ReCr3O8 (space group P-3m1) by r²SCAN -> cell volume (12 atoms) 120.2 Å³
TiO2 (space group Fd-3m) by GFN1-xTB (tight binding) -> conventional cell volume 508.5 Å³, number of formula units Z 8, volume per atom 21.19 Å³
Ga5PdCa2 (space group Cmcm) by r²SCAN -> unit cell volume 641.6 Å³, number of formula units Z 4
CaCdSnF6 (space group P312) by r²SCAN -> cell volume V 146.7 Å³, number of formula units Z 1
Ga2HgNi3 (space group P4/mmm) by r²SCAN -> unit cell volume 78.44 Å³, number of atoms in the cell 6
AlGaInPTe3 (space group Cm) by r2SCANh -> volume of the conventional unit cell 413.6 Å³, number of formula units Z 2
V2MoO8 (space group Cmm2) by AM05 -> unit cell volume 289.2 Å³, number of formula units Z 2
CaCuOS (space group Cmcm) by MACE-MPA-0 (machine-learned potential) (remark: doubtful: it relaxed to a cell whose proportions differ from the given one's by over 8%) -> unit cell volume 250.8 Å³, number of atoms in the cell 16
InGeTe (space group R-3m) by r2SCAN+rVV10 -> volume of the conventional unit cell (hexagonal axes) 559.9 Å³, number of formula units Z 6
Mo3W3Si2 (space group R32) by HSE06 -> cell volume V (hexagonal axes) 348.9 Å³, number of formula units Z 3
MnP-type RhGe by AM05 -> volume of the conventional unit cell 118.1 Å³, number of formula units Z 4
delafossite RhCuO2 by r2SCAN+U+rVV10 -> unit cell volume (hexagonal axes, Z = 3) 139.3 Å³, volume per atom 11.61 Å³
CsCl-type AgLi (space group Pm-3m) by PBE -> unit cell volume 31.81 Å³, number of atoms in the cell 2
V2SiO6 (space group P21/c) by r2SCAN+U -> unit cell volume (Z = 4) 426.6 Å³
NbScY2O7 (space group Imma) by r²SCAN -> cell volume (44 atoms) 553.1 Å³
InNi4Sc (space group F-43m) by r²SCAN -> cell volume V (24 atoms) 319.2 Å³
RuPd5Ge3 (space group Amm2) by WC -> unit cell volume (Z = 2) 269.3 Å³, volume per atom 14.96 Å³
CdK2O2 (space group Ibam) by r²SCAN -> conventional cell volume 386.0 Å³, number of atoms in the cell 20
Co3Zr3Ge2Si (space group P-6) by PBEsol -> cell volume V 133.1 Å³, number of formula units Z 1
TlCsI3 (space group Cm) by r2SCAN+rVV10 -> cell volume (10 atoms) 470.6 Å³, volume per atom 47.06 Å³
Ni2ZrGe2 (space group P4/nmm) by r²SCAN -> unit cell volume (10 atoms) 146.0 Å³
ZrBi2O5 (space group Cmc2_1) by LDA -> cell volume V (Z = 4) 504.4 Å³
Ni6Ga4AlIn (space group I4/mmm) by r²SCAN -> conventional cell volume 298.9 Å³, number of formula units Z 2
Cd4Zn2La3 (space group C2/m) by SevenNet-0 (machine-learned potential) -> cell volume 468.7 Å³, number of formula units Z 2
ThB12 (space group Fm-3m) by r²SCAN -> volume of the conventional unit cell 438.9 Å³, number of atoms in the cell 52, volume per atom 8.440 Å³
RuNiSrO6 (space group C2) by r2SCAN+U -> unit cell volume (Z = 2) 232.6 Å³
CdCN2 (space group R-3m) by vdW-DF2 -> unit cell volume (hexagonal axes) 172.7 Å³, number of atoms in the cell 12
AlInGa2O6 (space group P-3m1) by PBE -> unit cell volume 110.6 Å³, number of formula units Z 1
TiSiP2I2 (space group Pm) by r2SCAN+D3(BJ) -> cell volume V 158.2 Å³, number of atoms in the cell 6
CrCaB3O7 (space group Cmme) by r2SCAN+U -> conventional cell volume (48 atoms) 420.5 Å³, volume per atom 8.760 Å³
FeMnGe (space group Pmmn) by MACE-MPA-0 (machine-learned potential) -> cell volume (Z = 2) 80.15 Å³
SnSb (space group I4mm) by LDA -> unit-cell volume (Z = 2) 114.6 Å³